Sc₃RhGaAl₂Sn₂ in Amm2 | DFT (r2SCAN) | spectral reflectance R(λ) at 450 nm: 50 % | spectral reflectance R(λ) at 550 nm: 47 % | spectral reflectance R(λ) at 633 nm: 51 % | spectral reflectance R(λ) at 650 nm: 52 %
La₆As₃P₂Se in C2/m | r2SCAN+rVV10 | spectral reflectance R(λ) at 450 nm: 31 % | spectral reflectance R(λ) at 550 nm: 31 % | spectral reflectance R(λ) at 633 nm: 33 % | spectral reflectance R(λ) at 650 nm: 33 %
HfPd₆Zn in P4/mmm | DFT (r2SCAN) | spectral reflectance R(λ) at 450 nm: 57 % | spectral reflectance R(λ) at 550 nm: 59 % | spectral reflectance R(λ) at 633 nm: 56 % | spectral reflectance R(λ) at 650 nm: 55 %
WRu7 in P-6m2 | DFT (r2SCAN) | spectral reflectance R(λ) at 450 nm: 67 % | spectral reflectance R(λ) at 550 nm: 69 % | spectral reflectance R(λ) at 633 nm: 68 % | spectral reflectance R(λ) at 650 nm: 68 %
MAB phase Mo₂AlB₂ | DFT (r2SCAN) | spectral reflectance R(λ) at 450 nm: 55 % | spectral reflectance R(λ) at 550 nm: 44 % | spectral reflectance R(λ) at 633 nm: 42 % | spectral reflectance R(λ) at 650 nm: 43 %
Sr₄GeP in P4/mmm | DFT (r2SCAN) | spectral reflectance R(λ) at 450 nm: 31 % | spectral reflectance R(λ) at 550 nm: 28 % | spectral reflectance R(λ) at 633 nm: 30 % | spectral reflectance R(λ) at 650 nm: 29 %
La₂Cu₂GeSi in P6̄m2 | DFT (r2SCAN) | spectral reflectance R(λ) at 450 nm: 40 % | spectral reflectance R(λ) at 550 nm: 40 % | spectral reflectance R(λ) at 633 nm: 45 % | spectral reflectance R(λ) at 650 nm: 45 %
LaY₅In₆ in Immm | DFT (r2SCAN) | spectral reflectance R(λ) at 450 nm: 61 % | spectral reflectance R(λ) at 550 nm: 62 % | spectral reflectance R(λ) at 633 nm: 61 % | spectral reflectance R(λ) at 650 nm: 61 %
La₄Ag₃Ga₂ in P3̄m1 | DFT (r2SCAN) | spectral reflectance R(λ) at 450 nm: 53 % | spectral reflectance R(λ) at 550 nm: 62 % | spectral reflectance R(λ) at 633 nm: 64 % | spectral reflectance R(λ) at 650 nm: 64 %
CaCu₂Si in Cmcm | DFT (r2SCAN) | spectral reflectance R(λ) at 450 nm: 43 % | spectral reflectance R(λ) at 550 nm: 38 % | spectral reflectance R(λ) at 633 nm: 43 % | spectral reflectance R(λ) at 650 nm: 44 %
MgZnAl14 in Amm2 | DFT (r2SCAN) | spectral reflectance R(λ) at 450 nm: 93 % | spectral reflectance R(λ) at 550 nm: 93 % | spectral reflectance R(λ) at 633 nm: 93 % | spectral reflectance R(λ) at 650 nm: 93 %
CaMg₂Pt₂ in I4/mmm | DFT (r2SCAN) | spectral reflectance R(λ) at 450 nm: 53 % | spectral reflectance R(λ) at 550 nm: 51 % | spectral reflectance R(λ) at 633 nm: 46 % | spectral reflectance R(λ) at 650 nm: 47 %
SrNiSb in P63/mmc | r2SCAN+rVV10 | spectral reflectance R(λ) at 450 nm: 28 % | spectral reflectance R(λ) at 550 nm: 46 % | spectral reflectance R(λ) at 633 nm: 41 % | spectral reflectance R(λ) at 650 nm: 39 %
Y₂ZrPt₂ in P4/mbm | DFT (r2SCAN) | spectral reflectance R(λ) at 450 nm: 50 % | spectral reflectance R(λ) at 550 nm: 54 % | spectral reflectance R(λ) at 633 nm: 56 % | spectral reflectance R(λ) at 650 nm: 56 %
La₅Ni₅Zn₂ in C2/m | DFT (r2SCAN) | spectral reflectance R(λ) at 450 nm: 57 % | spectral reflectance R(λ) at 550 nm: 55 % | spectral reflectance R(λ) at 633 nm: 55 % | spectral reflectance R(λ) at 650 nm: 55 %
RhCu₅Zn₂ in Pbam | DFT (r2SCAN) | spectral reflectance R(λ) at 450 nm: 62 % | spectral reflectance R(λ) at 550 nm: 65 % | spectral reflectance R(λ) at 633 nm: 63 % | spectral reflectance R(λ) at 650 nm: 63 %